Simulation summary

rhombohedral Ca₈AsP₃Br₄ (R3̄m)
functional: DFT-HSE06
theoretical band gap Eg: 2.22 eV

triclinic C₁₃H₂₁Cl₂FN₂Pd (P1̄)
functional: r²SCAN+rVV10
theoretical band gap Eg: 3.48 eV

rhombohedral Cd₂Zn₃S₃Te₂ (R3m), same cell size and shape as Mg₂Zn₃S₃Te₂
functional: B3LYP
theoretical band gap Eg: 1.65 eV

SmTbO2Se (P3m1)
functional: DFT-HSE06
remark: 4f levels left out
theoretical band gap Eg: 3.12 eV

cubic ScTa₂ (Fd3̄m)
functional: DFT-HSE06
theoretical band gap Eg: 0.00 eV

chalcopyrite ZnSnAs2 (I-42d), on the r2SCAN+rVV10 structure
functional: QSGW with the vertex
theoretical band gap Eg: 0.85 eV
observed: band gap 0.73 eV

BaAgCuSiTe4 (I-4)
functional: DFT-HSE06
theoretical band gap Eg: 1.08 eV

tetragonal AlBP₂ (P4̄m2), (001)-plane biaxial strain: -0.5%
functional: DFT-HSE06
theoretical band gap Eg: 1.33 eV

double perovskite Ca₂InNbO₆
functional: B3LYP
theoretical band gap Eg: 5.26 eV

monoclinic Tl₂SnS₃ (C2/m), geometry: r2SCAN-rVV10
functional: G0W0@PBE
theoretical band gap Eg: 1.67 eV
observed: band gap 1.44 eV (indirect)

Zr₀.₅₁₉Hf₀.₄₈₁Se₂ (P3̄m1), disordered solid solution
functional: DFT-HSE06
theoretical band gap Eg: 1.04 eV

monoclinic Ag₂HgGeTe₃Se (Cm)
functional: r²SCAN+rVV10
theoretical band gap Eg: 0.16 eV